DFT results

Ga6N3P2As in P3m1
functional: DFT-LDA
unit cell volume: 186.9 Å³
number of formula units Z: 1
volume per atom: 15.57 Å³

Cu2PdGa in F-43m
functional: r2SCAN+rVV10
unit cell volume: 206.1 Å³
number of atoms in the cell: 16

Zr3C2Cl2 in P3m1
functional: r2SCAN meta-GGA
unit cell volume (7 atoms): 120.4 Å³

BaMgSn in P4/nmm
functional: r2SCAN meta-GGA
unit cell volume: 199.3 Å³
number of atoms in the cell: 6
volume per atom: 33.22 Å³

Mg14CuGa in P-6m2
functional: r2SCAN meta-GGA
unit cell volume: 334.7 Å³
number of formula units Z: 1

NbZr3N4 in Pmmm
functional: PET-MAD-S 1.6 (machine-learned potential)
unit cell volume: 94.81 Å³
number of atoms in the cell: 8

PtNi5Al2 in R-3m
functional: GGA-PBE
unit cell volume (hexagonal axes, 24 atoms): 290.8 Å³

SrCoMoN3 in P21/m
functional: r2SCAN meta-GGA
unit cell volume: 846.6 Å³
number of atoms in the cell: 60
volume per atom: 14.11 Å³

zinc-blende ZnTe
functional: LAK
unit cell volume (Z = 4): 240.3 Å³

HgGeMoBr6 in P-1
functional: r2SCAN+rVV10
unit cell volume: 1656 Å³
number of formula units Z: 6

VRe4C3 in P-6m2
functional: r2SCAN meta-GGA
unit cell volume (Z = 1): 87.44 Å³

Sc3Co4As4 in Immm
functional: r2SCAN meta-GGA
unit cell volume (22 atoms): 321.9 Å³

Ga10Si2O19 in Pm
functional: r2SCAN meta-GGA
unit cell volume (31 atoms): 382.5 Å³
volume per atom: 12.34 Å³

TaMoN2 in P3m1
functional: GGA-PBEsol
unit cell volume: 49.22 Å³
number of atoms in the cell: 4

LaPd3Ni2 in P6/mmm
functional: r2SCAN meta-GGA
unit cell volume (Z = 1): 100.3 Å³

Mn2PtNi6 in C2/m
functional: GGA-PBEsol
unit cell volume (18 atoms): 204.2 Å³
volume per atom: 11.35 Å³

cubic perovskite PbSnO3
functional: SevenNet-0 (machine-learned potential)
unit cell volume (5 atoms): 70.20 Å³

MoCo in P4/mmm
functional: r2SCAN meta-GGA
unit cell volume (6 atoms): 79.39 Å³
volume per atom: 13.23 Å³

bct Sn in I4/mmm
functional: r2SCAN meta-GGA
unit cell volume: 54.10 Å³
number of atoms in the cell: 2
volume per atom: 27.05 Å³

Sc2Fe2Al in Immm
functional: GGA-PBEsol
unit cell volume: 156.0 Å³
number of atoms in the cell: 10

CsLuS2 in R-3m
functional: GGA-PBE
unit cell volume (hexagonal axes, Z = 3): 339.6 Å³

BaCaSn in Pnma
functional: GGA-PBEsol
unit cell volume: 438.9 Å³
number of formula units Z: 4
volume per atom: 36.58 Å³

ordered Mg0.5Cd0.5Se in Fdd2
functional: GGA-PBEsol
unit cell volume (32 atoms): 868.5 Å³

C26H8Br2F14N2O4 in P-1
functional: r2SCAN+rVV10
unit cell volume (Z = 1): 615.5 Å³
volume per atom: 10.99 Å³